Simulation summary

HSE06 run on Cs2SiF6 (space group P-3m1) finished: magnetic moment = 0.00 μB/atom
r2SCAN+rVV10 run on rhombohedral NaLiTeO3 (space group R3) finished: magnetic moment = 0.00 μB/atom
PBE run on orthorhombic Cs2I (space group Pnma) finished: magnetic moment = 0.00 μB/atom
r2SCAN+rVV10 run on tetragonal ZrOS (space group P4/nmm) finished: magnetic moment = 0.00 μB/atom
r2SCAN+rVV10 run on monoclinic TlNbOI4 (space group C2) finished: magnetic moment = 0.00 μB/atom
optB86b-vdW run on orthorhombic Tl4Hg3F4 (space group Pmm2) finished: magnetic moment = 0.00 μB/atom
r2SCAN+U run on monoclinic Na2MnPdF6 (space group P21/c) finished: magnetic moment = 0.30 μB/atom
PBE run on NiTeSe (space group P3m1) finished: magnetic moment = 0.00 μB/atom
r²SCAN run on hexagonal BaCdTe2 (space group P63mc) finished: magnetic moment = 0.00 μB/atom
PBEsol run on tetragonal MgAuGa4 (space group I4/mcm) finished: magnetic moment = 0.00 μB/atom
PBE run on tetragonal Rb2TiMoN4 (space group I-4) finished: magnetic moment = 0.00 μB/atom
r2SCAN+rVV10 run on orthorhombic Cs2CuVS4 (space group Fddd) finished: magnetic moment = 0.00 μB/atom
r²SCAN run on cubic Zr4Ni4Sn3Sb (space group P-43m) finished: magnetic moment = 0.00 μB/atom
r2SCAN+rVV10 run on tetragonal K2IrAt6 (space group P4/mnc) (remark: the magnetic order is undecided) finished: magnetic moment = 0.00 μB/atom
r²SCAN run on hexagonal Mn2Fe2GeP (space group P-6) finished: magnetic moment = 1.57 μB/atom
r2SCAN+rVV10 run on orthorhombic MgO2 (magnesium peroxide) (space group Pnnm) finished: magnetic moment = 0.00 μB/atom
r²SCAN run on monoclinic UO3 (uranium trioxide) (space group P2/m) finished: magnetic moment = 0.00 μB/atom
r²SCAN run on SrOsO3 (space group Pnma) finished: magnetic moment = 0.40 μB/atom
r2SCAN+U run on monoclinic Cs4Cr3Cl12 (space group Cm) (remark: the magnetic order is undecided) finished: magnetic moment = 0.21 μB/atom
PBE run on PdIrF8 (space group Imm2) finished: magnetic moment = 0.00 μB/atom
rev-vdW-DF2 run on orthorhombic InCl (indium(I) chloride) (space group Cmcm) finished: magnetic moment = 0.00 μB/atom
r²SCAN run on tetragonal ThCuZnGe2 (space group I-4m2) finished: magnetic moment = 0.00 μB/atom
r²SCAN run on tetragonal LiPt2In (space group I4/mmm) finished: magnetic moment = 0.00 μB/atom
r²SCAN run on tetragonal BaPdH2 (space group P4/mmm) finished: magnetic moment = 0.00 μB/atom
r2SCAN+rVV10 run on ThSnI6 (space group P-31c) finished: magnetic moment = 0.00 μB/atom
r²SCAN run on tetragonal CaNd3ON3 (space group P4/mmm) (remark: 4f moments left out) finished: magnetic moment = 0.00 μB/atom
r2SCAN+U run on monoclinic Ca5MnO6 (space group C2/m) finished: magnetic moment = 0.00 μB/atom
r2SCAN+rVV10 run on monoclinic RbI5 (space group Cc) finished: magnetic moment = 0.00 μB/atom
r2SCAN+D4 run on monoclinic Au2TeS (space group Cm) finished: magnetic moment = 0.00 μB/atom
LDA run on tetragonal NiAl (nickel monoaluminide) (space group P4/mmm), keeping the TiAl lattice finished: magnetic moment = 0.00 μB/atom
r2SCAN+rVV10 run on KNa2TlBr4 (space group Imma) finished: magnetic moment = 0.00 μB/atom
PBEsol run on hexagonal BaPbSn4 (space group P6/mmm) finished: magnetic moment = 0.00 μB/atom